DFT results

When BaCoC2O6 in P-1, triclinic is calculated with r²SCAN+U, the dE_g/dP is -3.3 meV/GPa, the calculated band gap volume deformation potential is 0.23 eV, the calculated direct-gap volume deformation potential aV is 0.23 eV, the relative change in magnetic moment per unit volumetric strain, (dM/M)/(dV/V) is 0.02 and the bulk modulus (K) is 69.1 GPa.